Calculated properties

With r²SCAN, we obtain for strontium hafnium oxide (SrHfO$_3$) (P4/mbm) a median optical excitation energy of 9.517 eV.
Calculations on In$_4$AlP$_4$Sb (Imm2) with MS0 yield a median optical excitation energy of 4.293 eV.
Calculations on 2H-WTe2 (P63/mmc) (+1.5% uniaxial strain along [11-20], other dimensions held) with HLE17 yield a median optical excitation energy of 3.090 eV.
With GGA-PBEsol, we obtain for Li$_2$CuPS$_4$ (I$\bar{4}$2m) a median optical excitation energy of 5.514 eV.
Calculations on BaAl$_2$ZrO$_6$ (R$\bar{3}$) with revTPSS yield a median optical excitation energy of 9.781 eV.
Calculations on Mg3Al2P4 (C2/c) with r²SCAN yield a median optical excitation energy of 4.893 eV.